According to PBEsol, In4GaAs4Bi (R3m) has a conventional cell volume (hexagonal axes) of 867.0 Å³ and a number of atoms in the cell of 30.
According to r²SCAN+rVV10, Ba2Ni2S (R-3m) has a volume of the unit cell (hexagonal axes) of 381.1 Å³ and a number of atoms in the cell of 15.
At the r2SCAN level, La2STe2 (Cmc21) shows a conventional cell volume of 674.8 Å³ and a number of formula units Z of 4.
According to SOGGA11, Cs3H2F (Fmmm) has a cell volume V of 1055 Å³, a number of formula units Z of 4 and a volume per atom of 43.97 Å³.
According to WC, HgAl4Sb4S (R3m) has a unit cell volume (hexagonal axes) of 856.3 Å³ and a number of formula units Z of 3.
At the PBEsol+D3 level, CuAu-ordered InGaP2 (P-4m2) shows a volume of the conventional unit cell of 89.97 Å³ and a number of atoms in the cell of 4.
At the r2SCAN level, AlGa3Se2S2Te2 (P1) shows a cell volume V (10 atoms) of 274.4 Å³ and a volume per atom of 27.44 Å³.
At the rSCAN level, RbSr2AsI2 (P-6m2) shows a cell volume of 238.4 Å³, a number of formula units Z of 1 and a volume per atom of 39.73 Å³.
At the r2SCAN level, Hf2CuCo3 (P63/mmc) shows a volume of the unit cell (12 atoms) of 166.9 Å³.
At the HSE06 level, GaAlB2P4 (Amm2) shows a unit cell volume of 251.3 Å³ and a number of formula units Z of 2.
According to r2SCAN, Ti4NbMo3C4 (R3m) has a unit cell volume (hexagonal axes, 36 atoms) of 464.3 Å³.
At the r²SCAN+rVV10 level, Lu4N2Se3 (C2/m) shows a cell volume V (18 atoms) of 379.3 Å³.
At the PBEsol level, AgSn (Pmmn) shows a cell volume (4 atoms) of 85.02 Å³.
At the r2SCAN level, LaS (P63/mmc) shows a cell volume V (Z = 2) of 105.1 Å³.
At the r2SCAN level, Mg2NbRh4In (P4/mmm) shows a cell volume of 123.2 Å³ and a number of formula units Z of 1.
According to PET-OMat-S (machine-learned potential), β-LiPb (Pm-3m) has a unit cell volume (2 atoms) of 45.39 Å³.
According to r²SCAN+U, NaMnZr2F11 (C2/m) has a unit-cell volume (Z = 2) of 442.2 Å³.
According to r2SCAN, Mn2Fe2Pt4Ni5 (Cm) has a unit cell volume of 336.1 Å³ and a number of atoms in the cell of 26.
According to r2SCAN, Fe4NiPt5 (P4/mmm) has a conventional cell volume (Z = 1) of 137.4 Å³.
At the r2SCAN level, K2TlPO4 (Imm2) shows a conventional cell volume of 275.5 Å³ and a number of atoms in the cell of 16.
At the SevenNet-0 (machine-learned potential) level, Pd3Ni2AgIn2 (R3m) shows a conventional cell volume (hexagonal axes) of 385.2 Å³, a number of atoms in the cell of 24 and a volume per atom of 16.05 Å³.
According to r²SCAN+rVV10, C19N (P-1) has a unit cell volume (80 atoms) of 690.4 Å³.
According to r²SCAN+U+rVV10, Na2Li3Fe5O10 (Pmmn) has a unit cell volume of 384.4 Å³, a number of formula units Z of 2 and a volume per atom of 9.610 Å³.
According to r²SCAN+rVV10, Ag5Se3 (P-1) has a unit cell volume (Z = 2) of 336.2 Å³ and a volume per atom of 21.01 Å³.